PBEsol+DMFT predicts that tetragonal TiTaCd2 (space group P4/mmm, No. 123) has a γ of 14.108 mJ/(mol K²).
PBEsol+DMFT gives tetragonal Ti3Cu4 (space group I4/mmm, No. 139) (uniaxial strain ∥ [001]: -2.4%) a γ of 14.994 mJ/(mol K²).
r2SCAN meta-GGA predicts that hexagonal MnNiAs (space group P-62m, No. 189) has a hull distance of 18 meV/atom, an E_coh per atom of 3.98 eV per atom, a N(EF) of 0.37 per eV per atom, a Sommerfeld constant without mass enhancement of 2.58 mJ/(mol K²) and a density of 7.63 g/cm3.
PBEsol+DMFT predicts that W3Pd (space group Pm-3n) has a γ of 9.148 mJ/(mol K²).
r2SCAN meta-GGA predicts that Ca2ThSi8O20 (space group I422) has a vibrational entropy S_vib at T = 50 K of 40 J/(mol K), a vibrational entropy S_vib at T = 100 K of 130 J/(mol K), a vibrational entropy S_vib at T = 200 K of 329 J/(mol K), a vibrational entropy S_vib at T = 298 K of 505 J/(mol K), a vibrational entropy S_vib at T = 600 K of 918 J/(mol K) and a vibrational entropy S_vib at T = 1000 K of 1274 J/(mol K).
r²SCAN, harmonic, at constant volume predicts that Dy2Si2O7 (space group P-1) has a harmonic phonon specific heat Cph at 298 K using the r2SCAN functional of 187 J/(mol K).
r2SCAN meta-GGA predicts that orthorhombic PrZn2 (space group Imma, No. 74) has a vibrational entropy S_vib at T = 50 K of 19.2 J/(mol K), a vibrational entropy S_vib at T = 100 K of 52.8 J/(mol K), a vibrational entropy S_vib at T = 200 K of 98.4 J/(mol K), a vibrational entropy S_vib at T = 298 K of 127.2 J/(mol K), a vibrational entropy S_vib at T = 600 K of 178.8 J/(mol K) and a vibrational entropy S_vib at T = 1000 K of 216.9 J/(mol K).
r2SCAN meta-GGA gives monoclinic Ti4Ta2C3P3 (space group C2/c, No. 15) a hull distance of 0.0 meV/atom, an E_coh per atom of 6.73 eV per atom, a N(EF) of 0.29 per eV per atom, a Sommerfeld constant without mass enhancement of 8.3 mJ/(mol K²), a density of 7.34 g/cm3 and a formation energy per atom including spin-orbit coupling of -1.092 eV per atom.
r2SCAN meta-GGA predicts that hexagonal FeNb4S8 (space group P6_3/mmc, No. 194) has a hull distance of 0.0 meV/atom, an E_coh per atom of 5.37 eV per atom, a N(EF) of 0.35 per eV per atom, a Sommerfeld constant without mass enhancement of 10.7 mJ/(mol K²) and a density of 4.81 g/cm3.
r²SCAN+rVV10 predicts that amorphous Ge50Sb20Te30 (remark: a learned potential made the glass) has a vibrational entropy at 300 K of 5.17 k_B per atom and an energy of zero-point motion of 23.6 meV/atom.
PBEsol+DMFT gives rutile vanadium dioxide (VO2) a γ of 21.414 mJ/(mol K²).
r2SCAN meta-GGA gives hexagonal Ta4GeSiC2 (space group P-6m2, No. 187) a hull distance of 59 meV/atom, an E_coh per atom of 7.50 eV per atom, a N(EF) of 0.29 per eV per atom, a Sommerfeld constant without mass enhancement of 5.52 mJ/(mol K²), a density of 12.64 g/cm3 and a formation energy per atom including spin-orbit coupling of -0.551 eV per atom.
r2SCAN meta-GGA gives orthorhombic CaLaO(BO3) (space group Pnma, No. 62) a vibrational entropy S_vib at T = 50 K of 9.1 J/(mol K), a vibrational entropy S_vib at T = 100 K of 36.4 J/(mol K), a vibrational entropy S_vib at T = 200 K of 93.1 J/(mol K), a vibrational entropy S_vib at T = 298 K of 138.6 J/(mol K), a vibrational entropy S_vib at T = 600 K of 238.0 J/(mol K) and a vibrational entropy S_vib at T = 1000 K of 320.6 J/(mol K).
r2SCAN meta-GGA predicts that doubly substituted Au3In (Au → Ni at 2 of 18 Au sites, In → Pb at 1 of 6 In sites) (remark: it fails the test of stability) has a relative volume of formation of -3.13 %, an energy of formation ΔEf of -0.0928 eV/atom and an energy above competing phases of 0.0334 eV/atom.
r²SCAN+rVV10 predicts that triclinic CrNb2Te6 (space group P-1, No. 2) has a hull distance of 49 meV/atom, an E_coh per atom of 4.04 eV per atom, a N(EF) of 0.37 per eV per atom, a Sommerfeld constant without mass enhancement of 7.74 mJ/(mol K²), a density of 6.71 g/cm3 and a formation energy per atom including spin-orbit coupling of -0.447 eV per atom.
r2SCAN meta-GGA predicts that monoclinic Zr5TaC6 (space group C2/m, No. 12) has a hull distance of 0.0 meV/atom, an E_coh per atom of 7.82 eV per atom, a N(EF) of 0.17 per eV per atom, a Sommerfeld constant without mass enhancement of 4.9 mJ/(mol K²), a density of 7.74 g/cm3 and a formation energy per atom including spin-orbit coupling of -0.978 eV per atom.
PBEsol+DMFT gives orthorhombic RuCoNi2 (space group Imm2, No. 44) (uniaxial strain ∥ [001]: -1.5%) a γ of 26.368 mJ/(mol K²).
r²SCAN, harmonic predicts that CaZn (space group Pm-3m) has an upper bound over lower bound of the lowest forbidden phonon frequency range (DFT-r2SCAN, 1 if there is none) of 1, a r2SCAN-calculated energy of zero-point motion of 22.7 meV/atom and a r2SCAN phonon entropy Sph(298 K) of 81.8 J/(mol K). In the lab, CaZn (δ, Cmcm) shows a standard entropy of 66.6 J/(mol K) (298 K).
PET-OMAD-S (machine-learned potential) predicts that 4H-silicon carbide (SiC) (at p = 2.5 GPa) has a frequency of the lowest Γ-point optical mode (negative values denote imaginary frequencies) of 185.8 cm⁻¹, a direction-averaged CLTE at 300 K of 2.168 10⁻⁶/K, an in-plane (⊥ c) coefficient of linear thermal expansion at 300 K of 1.813 10⁻⁶/K, an αc at 300 K of 2.876 10⁻⁶/K, a mean Gruneisen parameter ⟨γ⟩ (300 K) of 0.660 and a Cp(300 K) of 27.10 J/(mol K). As measured, SiC (4H, P63mc) at ambient pressure has a linear thermal expansion coefficient of 4 10⁻⁶/K, a linear thermal expansion coefficient of 4.2 10⁻⁶/K (in the basal plane), a linear thermal expansion coefficient of 4.68 10⁻⁶/K (along c) and a heat capacity of 27.6 J/(mol K) (298 K). As measured, SiC (phase not stated) at ambient pressure has a Grüneisen parameter of 0.76 (high-temperature value, thermal expansion).
r2SCAN meta-GGA gives rhombohedral Ca3CuZn8 (space group R3m, No. 160) a hull distance of 112 meV/atom, an E_coh per atom of 2.00 eV per atom, a N(EF) of 0.37 per eV per atom, a Sommerfeld constant without mass enhancement of 10.6 mJ/(mol K²) and a density of 5.42 g/cm3.
harmonic phonons (r²SCAN, with PBEsol+U's Born charges) predicts that MnGe2Se4 (space group Pnma) has an upper bound over lower bound of the lowest forbidden phonon frequency range (DFT-r2SCAN, 1 if there is none) of 1.25, a r2SCAN-calculated energy of zero-point motion of 25.3 meV/atom, a r2SCAN phonon entropy Sph(298 K) of 280.0 J/(mol K) and a harmonic phonon specific heat Cph at 298 K using the r2SCAN functional of 167.3 J/(mol K).
r2SCAN meta-GGA predicts that Ta2PdPt (space group Cmmm) has a hull distance of 59 meV/atom, an E_coh per atom of 6.92 eV per atom, a N(EF) of 0.63 per eV per atom, a Sommerfeld constant without mass enhancement of 5.96 mJ/(mol K²), a density of 17.12 g/cm3 and a formation energy per atom including spin-orbit coupling of -0.491 eV per atom.
PBEsol+DMFT gives hexagonal Ta2V3N5 (space group P-6m2, No. 187) a γ of 2.00 mJ/(mol K²).
r²SCAN, harmonic, at constant volume predicts that cubic Zr3SnO8 (space group P-43m, No. 215) has a harmonic phonon specific heat Cph at 298 K using the r2SCAN functional of 226 J/(mol K).
DFT (PBEsol) gives NiCu2In (space group P4/mmm) a frequency of the lowest Γ-point optical mode (negative values denote imaginary frequencies) of 123.6 cm⁻¹, a direction-averaged CLTE at 300 K of 15.65 10⁻⁶/K, a mean Gruneisen parameter ⟨γ⟩ (300 K) of 2.282, a Cp(300 K) of 99.64 J/(mol K) and an entropy at 298.15 K of 142.68 J/(mol K).
PBEsol+DMFT predicts that tetragonal ScCoAl2 (space group P4/mmm, No. 123) has a γ of 9.460 mJ/(mol K²).
r2SCAN meta-GGA predicts that monoclinic Sr2RhCu6Zn (space group C2/m, No. 12) has a hull distance of 68 meV/atom, an E_coh per atom of 3.48 eV per atom, a N(EF) of 0.37 per eV per atom, a Sommerfeld constant without mass enhancement of 8.7 mJ/(mol K²) and a density of 6.49 g/cm3.
PBEsol+DMFT predicts that tetragonal W4Ni (space group I4/m, No. 87) has a γ of 10.135 mJ/(mol K²).
PBEsol+DMFT predicts that ScTiCoZn (space group P4mm) (on the lattice of ScZrCoZn) has a γ of 12.812 mJ/(mol K²).
r2SCAN meta-GGA gives Zn-doped AgIn (Zn on 5/10 In sites) a relative volume of formation of -5.19 %, an energy of formation ΔEf of -0.00321 eV/atom and an energy above competing phases of 0.042 eV/atom.
r²SCAN+rVV10 predicts that Ge30Sb21S49 glass (remark: a learned potential made the glass) has a vibrational entropy at 300 K of 4.23 k_B per atom and an energy of zero-point motion of 34.3 meV/atom.
r2SCAN meta-GGA gives rhombohedral Nb2Fe3Co (space group R-3m, No. 166) a hull distance of 59 meV/atom, an E_coh per atom of 5.30 eV per atom, a N(EF) of 0.84 per eV per atom, a Sommerfeld constant without mass enhancement of 11.88 mJ/(mol K²) and a density of 8.38 g/cm3.